Formula & Symmetry & measured & Theory & Spin-only saturation magnetization μ₀M_s [T] \\
\hline
VFeZn & I4mm & - & r2SCAN with spin–orbit coupling & 0.10 \\
tetragonal HfFeGe & I4/mmm, #139 & - & r2SCAN with spin–orbit coupling & 0.63 \\
tetragonal YCo$_4$ & I4/mmm, #139 & - & r2SCAN with spin–orbit coupling & 1.05 \\
rhombohedral MgZr$_3$Fe$_8$ & R3m, #160 & - & r2SCAN with spin–orbit coupling & 0.96 \\
Fe6AlSi & P4/mmm & Fe3Al0.5Si0.5 (alloy, Fm-3m): saturation moment per atom 1.18 μB (spontaneous magnetisation at 300 K, vibrating sample magnetometer) & r2SCAN with spin–orbit coupling & 1.78 \\
Cs3CrO4 & C2 & - & r2SCAN with spin–orbit coupling & 0.06 \\
Ti5Co4Ga & P4/mmm & - & r2SCAN with spin–orbit coupling & 0.40 \\
orthorhombic CrCoNiRh & Pmmm, #47 & - & r2SCAN with spin–orbit coupling & 0.06 \\